Calculated properties

YScAl6 (P4/mmm) / N12 / volume of the unit cell: 146.0 Å³ / number of formula units Z: 1
Ba6HfO8 (Fm-3m) / SevenNet-0 (machine-learned potential) / volume of the unit cell (Z = 4): 1277 Å³
NaLaScNbO₆ (R3) / MACE-MPA-0 (machine-learned potential) / volume of the unit cell (hexagonal axes, 30 atoms): 422.5 Å³
CaHPO4 (P1) / DFT-r2SCAN / volume of the unit cell: 309.4 Å³ / number of atoms in the cell: 28 / volume per atom: 11.05 Å³
Ca₃MgPAsI₂ (Pm) / DFT-PBEsol / volume of the unit cell (8 atoms): 226.3 Å³ / volume per atom: 28.29 Å³
sphalerite ZnTe / MS2 / volume of the unit cell (Z = 4): 222.7 Å³ / volume per atom: 27.84 Å³
Mo₃Pd₅ (Pmm2) / DFT-HSE06 / volume of the unit cell (Z = 1): 120.6 Å³
HfCrPt₆ (P4/mmm) / DFT-PBEsol / volume of the unit cell: 121.0 Å³ / number of formula units Z: 1 / volume per atom: 15.13 Å³
Re₂STe₃ (P-1) / r²SCAN+D3(BJ)-ATM / volume of the unit cell: 289.8 Å³ / number of formula units Z: 2 / volume per atom: 24.15 Å³
SrPdAsP (Amm2) / r²SCAN+rVV10 / volume of the unit cell (Z = 4): 362.6 Å³
YPd3Au2 (Cmmm) / MACE-MPA-0 (machine-learned potential) / volume of the unit cell (Z = 2): 229.6 Å³
Co₂CdGe₂ (C2/m) / DFT-PBEsol / volume of the unit cell: 146.5 Å³ / number of formula units Z: 2 / volume per atom: 14.65 Å³
Ru₂Al₃Ga (C2) / DFT-PBEsol / volume of the unit cell: 165.5 Å³ / number of formula units Z: 2
Sc2S2Se (I-4m2) / DFT (LDA) / volume of the unit cell: 228.0 Å³ / number of atoms in the cell: 10 / volume per atom: 22.80 Å³
BiSb (Pm-3m) / PET-OMAD-S (machine-learned potential) / volume of the unit cell: 55.99 Å³ / number of atoms in the cell: 2
MoPNSe₃ (C2/m) / r²SCAN+rVV10 / volume of the unit cell (Z = 12): 1421 Å³
NiAs-type MgTe (P63/mmc) / r²SCAN+D3(BJ)-ATM / volume of the unit cell: 103.5 Å³ / number of formula units Z: 2 / volume per atom: 25.88 Å³
CaAgHgBr₅ (C2/c) / r²SCAN+rVV10 / volume of the unit cell: 1089 Å³ / number of formula units Z: 4
Ag₃In₂GaO₆ (C2/m) / DFT-PBEsol / volume of the unit cell (24 atoms): 327.9 Å³
Cs₃HgH₅ (I4/mcm) / DFT-r2SCAN / volume of the unit cell: 891.7 Å³ / number of atoms in the cell: 36 / volume per atom: 24.77 Å³
Mn₃Re₃Cd₂Ge₄ (Cmmm) / DFT-r2SCAN / volume of the unit cell (Z = 2): 424.3 Å³
Hf₄Se₃S₅ (Cm) / SevenNet-0+D3(BJ) (machine-learned potential) / volume of the unit cell: 536.7 Å³ / number of atoms in the cell: 24 / volume per atom: 22.36 Å³
HfTaWN3 (P3m1) / PET-OMAD-S (machine-learned potential) / volume of the unit cell: 63.30 Å³ / number of formula units Z: 1 / volume per atom: 10.55 Å³
LaRu2In2B (P4/mmm) / PET-OMat-S (machine-learned potential) / volume of the unit cell (6 atoms): 113.8 Å³ / volume per atom: 18.96 Å³
Co2NiPtB4 (Cm) / PET-OMat-S (machine-learned potential) / volume of the unit cell (Z = 2): 138.9 Å³ / volume per atom: 8.683 Å³
Rb₅Hf₂₄Cl₂₉ (C2/m) / r²SCAN+rVV10 / volume of the unit cell: 2857 Å³ / number of formula units Z: 2
FrAgS (Cmcm) / r²SCAN+D3(BJ) / volume of the unit cell: 411.0 Å³ / number of atoms in the cell: 12
WCo₂Ni (I-4m2) / DFT-PBEsol / volume of the unit cell: 90.83 Å³ / number of formula units Z: 2
YTaC2 (R-3m) / PET-OMAD-S (machine-learned potential) / volume of the unit cell (hexagonal axes, Z = 3): 153.8 Å³
TaNiAs (Pnma) / DFT-r2SCAN / volume of the unit cell: 168.4 Å³ / number of atoms in the cell: 12
K₂UO₂F₄ (C2/m) / DFT-r2SCAN / volume of the unit cell (Z = 2): 297.4 Å³
CuInTe2 (Pmn21) / DFT-r2SCAN / volume of the unit cell: 243.8 Å³ / number of formula units Z: 2